Q: What does r2SCAN give for K2FeSe2O6 in R-3m?
A: The cell volume (hexagonal axes) is 495.9 Å³ and the number of atoms in the cell is 33.

Q: What does PBE give for Ge2Sn in P3m1?
A: The cell volume is 334.5 Å³ and the number of atoms in the cell is 12.

Task: estimate the r2SCAN+D3(BJ) result for Nb2TiSnS8 in P-1.
Answer: cell volume (Z = 1) 248.8 Å³

Q: What does PBE give for zinc-blende SiGe?
A: The cell volume (8 atoms) is 177.0 Å³.

Q: What does r2SCAN+D3(BJ) give for Ga5P2AsSb2 in Imm2?
A: The cell volume is 473.2 Å³ and the number of atoms in the cell is 20.

Q: What does r2SCAN give for GeSiO4 in P321?
A: The cell volume is 200.5 Å³, the number of formula units Z is 2 and the volume per atom is 16.71 Å³.

Task: estimate the PET-MAD-S 1.6 (machine-learned potential) result for Ca3PF3 in Pm-3m.
Answer: cell volume 147.0 Å³, number of formula units Z 1 and volume per atom 21.00 Å³

Task: estimate the PET-OMAD-S (machine-learned potential) result for simple cubic Bi in Pm-3m.
Answer: cell volume (1 atom) 33.34 Å³

Task: estimate the r2SCAN result for LaRh2B2 in Fddd.
Answer: cell volume 604.0 Å³ and number of atoms in the cell 40

Q: What does r2SCAN+rVV10 give for diamminenickel(II) chloride (Ni(NH3)2Cl2) in Imm2?
A: The cell volume is 215.6 Å³, the number of atoms in the cell is 22 and the volume per atom is 9.800 Å³.

Q: What does LDA give for Pb5Se2Te3 in I4/mmm?
A: The cell volume is 602.8 Å³ and the number of formula units Z is 2.

Task: estimate the r2SCAN+U result for hexagonal cerium phosphate.
Answer: cell volume (Z = 3) 286.7 Å³ and volume per atom 15.93 Å³

Q: What does r2SCAN give for Zr2PTe in P6_3/mmc?
A: The cell volume (8 atoms) is 173.0 Å³.

Q: What does MACE-MPA-0 (machine-learned potential) give for NdCu2BiO2Se2 in P4mm?
A: The cell volume (Z = 1) is 142.9 Å³.

Q: What does r2SCAN+rVV10 give for Pb2CdS3 in P3m1?
A: The cell volume (24 atoms) is 577.0 Å³.

Q: What does PBEsol give for Pb2ZrNbO6 in I4mm?
A: The cell volume is 276.5 Å³ and the number of atoms in the cell is 20.